Calculations on Cl2F4K2Ru (space group C2/m) with HSE06 yield a calculated band gap of 2.27 eV. Calculations on a (100)-oriented AlSiSrZn2 surface (space group I4mm) (8.5 Å thick film) with HSE06 yield a calculated band gap of 0.00 eV. Calculations on FePd3Pt4 (space group P4/mmm) (cell parameters taken from Mn3FePt4) with PBEsol+DMFT yield a calculated band gap of 0.00 eV. Calculations on K3Pm2Te6Tm (space group C2/m) with HSE06 (remark: 4f levels left out) yield a calculated band gap of 1.89 eV. With HSE06, we obtain for Br6CsCuIr (space group C2) a calculated band gap of 1.41 eV. Calculations on C6H6S6 (space group P21/c) (+0.8% uniaxial strain along [010]) with HSE06+D3 yield a calculated band gap of 3.54 eV. Calculations on Li2P2Th (space group P-3m1) with HSE06 yield a calculated band gap of 1.72 eV. With HSEsol, we obtain for Al4BaZn3 (space group P4/mmm) (cell parameters taken from CaZn3Al4) a calculated band gap of 0.00 eV. With HSE06, we obtain for Cu2SiTe3 (space group Cmc2_1) a calculated band gap of 1.05 eV. Calculations on Ag4SiCO6 (space group Pm) with WC yield a calculated band gap of 0.00 eV. Calculations on Au3Co3In2 (space group Pm) with HSE06 yield a calculated band gap of 0.00 eV. Calculations on GePo2Sb2Te2 (space group R-3m) with r2SCAN+D4 (remark: without spin-orbit coupling) yield a calculated band gap of 0.20 eV. Calculations on Ce2Ru2Sn (space group Cmmm) with HSE06 yield a calculated band gap of 0.00 eV. With r2SCAN+rVV10, we obtain for CsErSe2 (space group R-3m) (remark: 4f levels left out) a calculated band gap of 2.10 eV. Calculations on HfPd2Se6 (space group C2/m) (+2% biaxial strain parallel to (010)) with HSE06 yield a calculated band gap of 0.52 eV. With r2SCAN+rVV10, we obtain for As2Ba4I (space group R-3m) a calculated band gap of 0.00 eV. Calculations on C4H10ClF2N (space group P2_1/c) with HSE06 yield a calculated band gap of 7.25 eV. Calculations on CaLu2O4 (space group Pnma) with DD-r2SCANH with spin-orbit coupling yield a calculated band gap of 6.43 eV. With HSE06, we obtain for MgAg2GeSe4 (space group I-42m) a calculated band gap of 1.19 eV. Calculations on BiGaO5Zr (space group C2/c) with HSE06 yield a calculated band gap of 3.12 eV. Calculations on CrF8H2Na2 (space group C2/m) with HSE06 yield a calculated band gap of 3.40 eV. Calculations on B7Bi3P2Sb2 (space group R3m) (under an applied pressure of 7.5 GPa) with LDA (remark: doubtful: the gap is so narrow that the bands may be crossed or inverted) yield a calculated band gap of 0.07 eV. With r2SCAN+rVV10, we obtain for Pr6RuBr10 (space group P-1) (remark: 4f levels left out) a calculated band gap of 0.33 eV. Calculations on Cd2Pb2SSe3 (space group Pm) ([001]–[010] shear strain: +2.4%) with r²SCAN yield a calculated band gap of 0.75 eV.